## Ti6SnBi2 (space group P-62m)
r2SCAN results
reflectance at 450 nm: 43 %
reflectance at 550 nm: 46 %
reflectance at 633 nm: 46 %
reflectance at 650 nm: 48 %

## AgCuYLa (space group P4mm)
r2SCAN results
reflectance at 450 nm: 52 %
reflectance at 550 nm: 44 %
reflectance at 633 nm: 53 %
reflectance at 650 nm: 54 %

## Cu9Fe9S16 (space group P-42m)
r2SCAN results
reflectance at 450 nm: 41 %
reflectance at 550 nm: 49 %
reflectance at 633 nm: 46 %
reflectance at 650 nm: 46 %

## ScZr2Ru (space group P4mm)
r2SCAN results
reflectance at 450 nm: 51 %
reflectance at 550 nm: 47 %
reflectance at 633 nm: 54 %
reflectance at 650 nm: 55 %